| formula | symmetry | method | result |
|---|---|---|---|
| wurtzite ZnS | P63mc | RPBE | cell volume (4 atoms) 83.80 Å³ |
| rubidium niobate | No. 9 | DFT-r2SCAN | cell volume (40 atoms) 620.4 Å³ |